DFT results

r2SCAN meta-GGA predicts that monoclinic Ca4Zn2N2BiSb (space group Pm, monoclinic) has a unit-cell volume of 222.1 Å³, a number of atoms in the cell of 10 and a volume per atom of 22.21 Å³. r2SCAN meta-GGA predicts that cubic Rh4Co3Mg (space group Im-3m, cubic) has a cell volume of 213.1 Å³ and a number of formula units Z of 2. PET-OMat-S (machine-learned potential) gives trigonal SnSi5C6 (space group P3m1, trigonal) a unit cell volume (12 atoms) of 136.9 Å³ and a volume per atom of 11.41 Å³. PET-OMat-S (machine-learned potential) gives SrPb (space group P21/m) a volume of the unit cell of 150.2 Å³ and a number of atoms in the cell of 4. DFT (PBEsol) predicts that Ag2CuPS4 (space group I-4) has a cell volume (Z = 2) of 308.1 Å³. PBE+SOC gives rock-salt GeS (space group Fm-3m) a cell volume (8 atoms) of 160.6 Å³. r2SCAN meta-GGA predicts that trigonal ordered Hf0.25Ti0.75Sb0.5As0.5 (space group P3m1, trigonal) has a volume of the unit cell (8 atoms) of 158.2 Å³. DFT (PBE) predicts that hexagonal Ti2OS (space group P63/mmc, hexagonal) has a cell volume V (Z = 2) of 97.44 Å³. DFT (PBEsol) gives cubic strontium (space group Im-3m, cubic) a volume of the unit cell of 102.5 Å³ and a number of atoms in the cell of 2. r2SCAN meta-GGA gives monoclinic Pd6B (space group C2, monoclinic) a unit cell volume of 786.2 Å³ and a number of atoms in the cell of 56. r2SCAN+U gives cubic FeAgFr2F6 (space group Fm-3m, cubic) a unit-cell volume (40 atoms) of 716.4 Å³ and a volume per atom of 17.91 Å³. DFT (PBEsol) predicts that Ba3Mn2S8 (space group R-3m) (remark: not the ground state) has a volume of the conventional unit cell (hexagonal axes) of 939.3 Å³ and a number of atoms in the cell of 39. r2SCAN+rVV10 gives Sb4AsTe7 (space group P-3m1) a unit cell volume (Z = 1) of 377.5 Å³. r2SCAN+SOC predicts that monoclinic ZnAl (space group Cm, monoclinic) has a volume of the unit cell of 183.7 Å³ and a number of formula units Z of 6. MS1 gives tetragonal Ti2Si (space group I4/mcm, tetragonal) a cell volume (Z = 4) of 186.6 Å³. r2SCAN meta-GGA gives orthorhombic Hg5Se3Te2 (space group Imm2, orthorhombic) a conventional cell volume of 638.6 Å³ and a number of formula units Z of 2. PET-OMat-S (machine-learned potential) gives orthorhombic In4NPAs2 (space group Amm2, orthorhombic) a cell volume V of 400.7 Å³, a number of atoms in the cell of 16 and a volume per atom of 25.04 Å³. optPBE-vdW gives monoclinic Sn4CoPd2 (space group C2/m, monoclinic) a volume of the unit cell of 291.9 Å³ and a number of atoms in the cell of 14. DFT (PBEsol) gives orthorhombic Ga2CoHf (space group Cmcm, orthorhombic) a conventional cell volume (Z = 4) of 235.2 Å³ and a volume per atom of 14.70 Å³. PBE+D3(BJ) predicts that HgSbS3 (space group P-1) has a cell volume of 255.7 Å³, a number of atoms in the cell of 10 and a volume per atom of 25.57 Å³. r2SCAN meta-GGA predicts that GaAl2N3 (space group Cc) has a unit-cell volume (24 atoms) of 257.5 Å³. DFT (PBE) gives fluorite-type cobalt disilicide a conventional cell volume of 153.9 Å³ and a number of atoms in the cell of 12. optB88-vdW predicts that rhombohedral Sc2Se2Te (space group R3m, rhombohedral) has a volume of the conventional unit cell (hexagonal axes) of 393.7 Å³, a number of formula units Z of 3 and a volume per atom of 26.24 Å³. HSE06 hybrid DFT gives Li5CdGeBi (space group R3m) a volume of the conventional unit cell (hexagonal axes, Z = 3) of 423.6 Å³ and a volume per atom of 17.65 Å³. MACE-MPA-0 (machine-learned potential) predicts that rhombohedral GaYN2 (space group R-3m, rhombohedral) has a unit cell volume (hexagonal axes, 12 atoms) of 146.1 Å³ and a volume per atom of 12.18 Å³. r2SCAN+U gives monoclinic V3TiO9 (space group C2/m, monoclinic) a conventional cell volume of 619.8 Å³ and a number of atoms in the cell of 52. r2SCAN meta-GGA gives orthorhombic Pt3CdO6 (space group Cmmm, orthorhombic) a conventional cell volume of 234.8 Å³, a number of atoms in the cell of 20 and a volume per atom of 11.74 Å³. r2SCAN+rVV10 predicts that tetragonal chlorine (space group I4/m, tetragonal) has a unit cell volume of 470.0 Å³, a number of atoms in the cell of 16 and a volume per atom of 29.38 Å³. PET-OMat-S (machine-learned potential) gives orthorhombic ordered Mg0.75Hg0.25S0.5Se0.5 (space group Pmm2, orthorhombic) a volume of the unit cell (8 atoms) of 206.9 Å³ and a volume per atom of 25.86 Å³. r2SCAN+rVV10 gives BaPb(BO3)2 (space group R-3) a conventional cell volume (hexagonal axes) of 406.8 Å³, a number of formula units Z of 3 and a volume per atom of 13.56 Å³. r2SCAN meta-GGA gives hexagonal aluminum metaborate (space group P63/m, hexagonal) a cell volume of 209.0 Å³ and a number of formula units Z of 2. PET-MAD-S 1.6 (machine-learned potential) gives tetragonal In2BAlN4 (space group I-42m, tetragonal) a unit cell volume of 180.6 Å³ and a number of formula units Z of 2.